| Compound | Symmetry | Case | Method | Density of states within about 0.2 eV of the Fermi level [states/eV per atom] | Mean Fermi velocity [10⁵ m/s] |
|---|---|---|---|---|---|
| Al₃Sc | Pm-3m, cubic | cell parameters taken from ScPt₃ | WC | 0.277 | 8.286 |